With r2SCAN meta-GGA, we obtain for Y2Rh2Zn [Immm] an E_above_hull of 0.0 meV atom⁻¹, an atomisation energy per atom of 4.93 eV atom⁻¹, a density of states at the Fermi energy of 0.49 per eV per atom, a Sommerfeld parameter γ from the bare DOS at EF of 5.80 mJ/(mol K²) and a crystal density of 7.54 g/cm^3.